DFT results

TbPtAs (terbium platinum arsenide) (P6$_{3}$mc, #186) was studied in r²SCAN, where its volume of the conventional unit cell (Z = 2) equals 121.6 Å³ and its volume per atom equals 20.27 Å³.
CsBa$_{2}$SnS$_{4}$Cl (P2$_{1}$/c, #14) was studied in HSE06, where its volume of the conventional unit cell (Z = 4) equals 1137 Å³.